Within r2SCAN with HSE06 band edges, substitutional F on the O site in monoclinic lutetium orthoniobate (LuNbO4) [P2/c, monoclinic] (site 4g at 0.25 0.07 0.59) (remark: further charges may be stable) is found to have a charge-state transition level (+/0) referenced to the VBM of 3.95 eV. Substitutional N on the S site in marrite (PbAgAsS3) (site 4e at 0.38 0.72 0.64) was studied in r2SCAN with HSE06 band edges, where its charge-state transition level (+/0) referenced to the VBM equals 0.22 eV, its charge-state transition level (+/0) under the CBM equals 1.87 eV, its charge-state transition level (0/−) referenced to the VBM equals 0.42 eV and its charge-state transition level (0/−) under the CBM equals 1.66 eV. Substitutional Al on the Zn site in tetragonal Sn2ZnMgAs4 [I-4, tetragonal] was studied in hybrid DFT (HSE06), where its charge-state transition level (+/0) referenced to the VBM equals 0.97 eV and its charge-state transition level (+/0) under the CBM equals 0.00 eV. Within r2SCAN with HSE06 band edges, substitutional Tm on the Mg site in antiperovskite BiMg3N (remark: 4f levels left out) is found to have a charge-state transition level (+/0) referenced to the VBM of 1.26 eV and a charge-state transition level (+/0) under the CBM of 0.00 eV.